SrCuP (space group P63/mmc) by r²SCAN (remark: may be too low, without LO-TO splitting) → frequency of the highest phonon mode 321 cm^-1
rhombohedral CoBO3 (space group R-3c), beryllium dopant on a boron site (Be_{B}) by r2SCAN with HSE06 band edges → number of unpaired electrons in the +1 charge state 2, number of unpaired electrons in the 0 charge state 1, number of unpaired electrons in the -1 charge state 0.00
monoclinic CuGaSn3O8 (space group Cm), neutral antisite copper on the tin sublattice (Cu_{Sn}) (site 1 of 2), supercell of 26 atoms by PBEsol → near-Fermi-level density of states (DOS, window half-width ≈ 0.4 eV) 0.458 states/eV per atom
Mg6Pd5Sn (space group Immm), (010) surface, 10.0 Å film by PBEsol → surface energy σ 1.19 J m-2
hexagonal PtNi5 (space group P-6m2) by PBEsol → minimum optical phonon frequency ω_min at the Γ point (imaginary modes negative) 53.16 cm^-1
K2IrBr6 (space group Fm-3m), (111) surface, 17.6 Å film by r2SCAN+SOC (remark: doubtful: it includes the strain energy of another functional's geometry) → surface energy σ 0.09 J m-2
hexagonal CoPd2Ni (space group P-6m2), gold dopant on a nickel site (Au_{Ni}), substituted fraction x = 1/9 by r²SCAN → near-Fermi-level density of states (DOS, window half-width ≈ 0.4 eV) 0.970 states/eV per atom, spin polarization ratio near the Fermi energy -70.73 %, total magnetization of the cell 31.18 Bohr magnetons, maximum local spin moment 2.232 Bohr magnetons
Mg2CdZn2O5 (space group I-4m2) by r2SCAN+D3(BJ) → CBM effective mass 0.27 m₀
monoclinic KSbO2 (space group C2/c) by HSE06 → average distance from K to its 6 nearest neighbors 2.903 Å
cubic Ni2InO4 (space group Fd-3m) by r2SCAN+U → D_calc 6.35 g cm⁻³
monoclinic Hf2Ti2N3(001) surface (space group C2/m), film thickness 10.1 Å by optB88-vdW (remark: doubtful: it includes the strain energy of another functional's geometry) → surface energy σ 2.34 J m-2
trigonal Zn2SeS (space group P3m1), zinc vacancy (V_{Zn}), crystallographic site 1a located at 0, 0, 0 by r2SCAN with HSE06 band edges → number of unpaired electrons in the -1 charge state 1, number of unpaired electrons in the -2 charge state 0.00